Computed values

[DFT-PBEsol] tetragonal Ni2VTiSi4 (space group P4/mmm, tetragonal) (remark: another spin order may be lower): magnetic moment per formula unit = 0.69 μB
[DFT-r2SCAN] cubic Ni2Zr4N (space group Fd-3m, cubic): magnetic moment per formula unit = 0.00 μB
[OFR2] tetragonal Al4WCrTi4 (space group P4/m, tetragonal) (remark: another spin order may be lower): magnetic moment per formula unit = 2.76 μB
[B3LYP] Mg26SnSe27 (space group Fm-3m): magnetic moment per formula unit = 0.00 μB
[DFT-r2SCAN] monoclinic Ag3Sc2Ge3 (space group Pm, monoclinic): magnetic moment per formula unit = 0.00 μB
[DFT-PBE] orthorhombic Au2Sr (space group Imma, orthorhombic): magnetic moment per formula unit = 0.00 μB
[DFT-HSE06] Be4Se3S (space group P-43m): magnetic moment per formula unit = 0.00 μB
[DFT-r2SCAN] orthorhombic Zn3NiSr4 (space group Pmm2, orthorhombic): magnetic moment per formula unit = 0.00 μB
[DFT-r2SCAN] Mo2PdCu (space group P4/nmm): magnetic moment per formula unit = 0.00 μB
[DFT-r2SCAN] hexagonal AlNbPt2 (space group P63/mmc, hexagonal): magnetic moment per formula unit = 0.00 μB
[r²SCAN+rVV10] monoclinic Be2BO6N (space group C2, monoclinic): magnetic moment per formula unit = 0.00 μB
[r²SCAN+rVV10] tetragonal BiGdSr (space group I4/mmm, tetragonal): magnetic moment per formula unit = 8.2 μB
[DFT-r2SCAN] ZrTiZnIn (space group P4mm): magnetic moment per formula unit = 1.23 μB
[r²SCAN+U] γ-V2Cu2O7: magnetic moment per formula unit = 0.00 μB
[mBEEF] hexagonal MnMoGe (space group P-62m, hexagonal) (remark: another spin order may be lower): magnetic moment per formula unit = 3.26 μB
[DFT-r2SCAN] rhombohedral Ir2S3 (space group R-3c, rhombohedral): magnetic moment per formula unit = 0.00 μB